Computed values

According to DFT-r2SCAN, ZnSe2O5 (space group Pbcn) (at 300 K) has a median free path (heat carriers) of 16 nm, a median speed (heat carriers) of 2.1 km/s and a median lifetime (heat carriers) of 6.7 ps.
At the r2SCAN+rVV10 level, Cs$_{2}$ZnSiS$_{4}$ (space group Fddd) shows a mean Bader basin volume (Cs) of 38.6 Å³, a mean Bader basin volume (Zn) of 13.0 Å³, a mean Bader basin volume (Si) of 5.6 Å³ and a mean Bader basin volume (S) of 34.8 Å³.
At the DFT-PBEsol level, FeIr$_{7}$ (space group Fm$\bar{3}$m) (remark: not the ground state) shows a lowest optical phonon at the zone centre (negative if imaginary) of 85.58 cm⁻¹.
At the r2SCAN+rVV10 level, Y$_{8}$CuTe$_{4}$Se$_{3}$ (space group R$\bar{3}$m) shows an interband ε2 (0.5 eV) of 40, an interband ε2 (0.75 eV) of 35, an interband ε2 (1 eV) of 21, an interband ε2 (1.25 eV) of 13, an interband ε2 (1.5 eV) of 8.5 and an interband ε2 (2 eV) of 5.0.
According to r2SCAN+rVV10 with HSE06 band edges, a vacant Br site in thorium nitride bromide (ThNBr) (space group P4/nmm) (growth conditions giving the lowest defect formation energy) (remark: further charges may be stable) has a formation energy with Fermi level at valence band top (charge +1) of -1.94 eV, a formation energy with Fermi level at valence band top (charge 0) of 0.82 eV and a formation energy with Fermi level at valence band top (charge -1) of 4.30 eV.
According to DFT-r2SCAN, Zr$_{3}$WN$_{6}$ (space group Cmc2$_{1}$) has a powder d of 21.0 pm/V, a largest d with pump and harmonic polarised alike of 30.9 pm/V and a Miller ratio of 0.046 pm/V.
According to DFT-r2SCAN, Ru$_{7}$IrO$_{16}$ (space group Immm) (temp. 300 K) has a frequency below which heat is carried (50%) of 89 cm-1 and a frequency below which heat is carried (90%) of 205 cm-1.
At the DFT-r2SCAN level, PtInSi$_{2}$ (space group P4/nmm) shows a density of 8.70 g/cm³, an energy above competing phases of 203 meV/atom, a cohesive energy of 4.55 eV/atom and a states at Fermi level of 0.21 per eV per atom.